NbAuGa (No. 187), lattice fixed to that of ZrAuGa by AM05 (remark: doubtful: it relaxed to a cell whose proportions differ from the given one's by over 8%) → mean density of states in a window of roughly ±0.4 eV centred on E_F 0.651 states/eV per atom
TiNbGaAl (No. 47), zirconium on the titanium site, site fraction 1/8 by DFT (PBEsol) → mean density of states in a window of roughly ±0.4 eV centred on E_F 0.557 states/eV per atom
La3O8 (No. 189) by hybrid DFT (HSE06) (remark: doubtful: this method may have relaxed the cell to another structure than the given one) → mean density of states in a window of roughly ±0.4 eV centred on E_F 0.386 states/eV per atom
MnFe5Ni (No. 160) by DFT (r2SCAN) → mean density of states in a window of roughly ±0.4 eV centred on E_F 0.804 states/eV per atom, electron spin polarization in an energy window around E_F -59.58 %, largest local magnetic moment (spin contribution) 3.320 Bohr magnetons